Crystal, Symmetry, Functional, Remark, Result
TiPdAu2, Pmmn, r2SCAN, -, unit cell volume (8 atoms) 129.1 Å³
MgRuPdIn, F-43m, optB88-vdW, -, unit cell volume (16 atoms) 265.2 Å³; volume per atom 16.58 Å³
Mg3Cd5S8, Pm, PET-OMAD-S+D3(BJ) (machine-learned potential), -, unit cell volume 371.2 Å³; number of formula units Z 1
In3Ga2AlSb6, C222, PBEsol, -, unit cell volume (24 atoms) 758.5 Å³
C9H8N2, Pc, r2SCAN+rVV10, -, unit cell volume 758.5 Å³; number of formula units Z 4
SrCaNH, R3m, PBEsol+D3(BJ), -, unit cell volume (hexagonal axes) 199.5 Å³; number of atoms in the cell 12
Co2Cu2InGa, P-6m2, PET-OMat-S (machine-learned potential), -, unit cell volume 81.36 Å³; number of atoms in the cell 6
TlBaPb2Cl8, Pmmm, r2SCAN+rVV10, -, unit cell volume 346.2 Å³; number of atoms in the cell 12
CsKNaLiTe2, Pmm2, PET-OMAD-S+D3(BJ) (machine-learned potential), -, unit cell volume 193.3 Å³; number of formula units Z 1
Nb7Cu, P4/mmm, MACE-MPA-0 (machine-learned potential), -, unit cell volume (Z = 1) 140.4 Å³
AlGaP2Te4Se4, P1, WC, doubtful: it relaxed to a cell whose proportions differ from the given one's by over 8%, unit cell volume 345.8 Å³; number of formula units Z 1
Y2Pt2Cu15, C2/m, r2SCAN, -, unit cell volume (Z = 2) 524.4 Å³; volume per atom 13.80 Å³
orthorhombic VIr, -, PET-OMat-S (machine-learned potential), -, unit cell volume (Z = 4) 110.7 Å³
ZrPd2Si2, I4/mmm, r2SCAN, -, unit cell volume (10 atoms) 158.0 Å³; volume per atom 15.80 Å³
niobium monosulfide, P-6m2, LDA, -, unit cell volume (Z = 1) 29.83 Å³
Cd2InTaO6, P2_1/c, HSE06, -, unit cell volume (20 atoms) 244.4 Å³
NaLi4F5, C2/m, PBE, -, unit cell volume (20 atoms) 189.2 Å³
CuAlSSe, Cc, LDA, -, unit cell volume (16 atoms) 311.6 Å³
cadmium sulfide, P6_3/mmc, PET-OMat-S (machine-learned potential), -, unit cell volume (Z = 2) 84.72 Å³
SrPd2Pt3, P6/mmm, r2SCAN, -, unit cell volume (Z = 1) 111.1 Å³; volume per atom 18.52 Å³
Pd4InSb, Pnma, r2SCAN, -, unit cell volume (Z = 4) 412.8 Å³
CsBrF, I4/mmm, r2SCAN, -, unit cell volume (12 atoms) 370.3 Å³
SrCu2Al9, P6/mmm, PBEsol, -, unit cell volume 216.5 Å³; number of atoms in the cell 12; volume per atom 18.04 Å³
Pb2GeSi5, P3m1, LDA, -, unit cell volume 196.5 Å³; number of formula units Z 1; volume per atom 24.56 Å³